Computed values

r2SCAN meta-GGA run on CaNi2Sn2 [I4/mmm], tin-119 Mössbauer spectra finished: isomer shift against CaSnO3 or SnO2 (Sn) = 1.81 mm/s, quadrupole splitting (Sn) = -1.02 mm/s, field gradient Vzz (Sn) = 12.3 ×10²¹ V/m², field gradient's asymmetry (Sn) = 0.00
r2SCAN meta-GGA run on Ba3SnGe2O8 [P-3m1], tin-119 Mössbauer spectra finished: isomer shift against CaSnO3 or SnO2 (Sn) = 4.29 mm/s, quadrupole splitting (Sn) = 0.07 mm/s, field gradient Vzz (Sn) = -0.81 ×10²¹ V/m², field gradient's asymmetry (Sn) = 0.00
r2SCAN meta-GGA run on Ag2SnF6 [P4_2/mnm], tin-119 Mössbauer spectra finished: isomer shift against CaSnO3 or SnO2 (Sn) = -0.22 mm/s, quadrupole splitting (Sn) = -0.19 mm/s, field gradient Vzz (Sn) = 2.32 ×10²¹ V/m², field gradient's asymmetry (Sn) = 0.24
r2SCAN meta-GGA run on Sc5Sn3S [P6_3/mcm], tin-119 Mössbauer spectra finished: isomer shift against CaSnO3 or SnO2 (Sn) = 1.82 mm/s, quadrupole splitting (Sn) = -1.05 mm/s, field gradient Vzz (Sn) = 12.5 ×10²¹ V/m², field gradient's asymmetry (Sn) = 0.23
r2SCAN meta-GGA run on Cu2FeSnSe4 [I-42m], 119Sn Mössbauer spectrum finished: isomer shift against CaSnO3 or SnO2 (Sn) = 2.05 mm/s, quadrupole splitting (Sn) = -0.09 mm/s, field gradient Vzz (Sn) = 1.06 ×10²¹ V/m², field gradient's asymmetry (Sn) = 0.16
r2SCAN meta-GGA run on Y12SnSi4S28 [P1], 119Sn Mössbauer spectrum finished: isomer shift against CaSnO3 or SnO2 (Sn) = 1.05 mm/s, quadrupole splitting (Sn) = -0.15 mm/s, field gradient Vzz (Sn) = 1.76 ×10²¹ V/m², field gradient's asymmetry (Sn) = 0.39
r2SCAN meta-GGA run on Pd6AlSn [P4/mmm], tin-119 Mössbauer spectra finished: isomer shift against CaSnO3 or SnO2 (Sn) = 1.73 mm/s, quadrupole splitting (Sn) = -0.14 mm/s, field gradient Vzz (Sn) = 1.68 ×10²¹ V/m², field gradient's asymmetry (Sn) = 0.00
r2SCAN meta-GGA run on Ni6SnS2 [I4mm], tin-119 Mössbauer spectra finished: isomer shift against CaSnO3 or SnO2 (Sn) = 1.31 mm/s, quadrupole splitting (Sn) = -0.03 mm/s, field gradient Vzz (Sn) = 0.37 ×10²¹ V/m²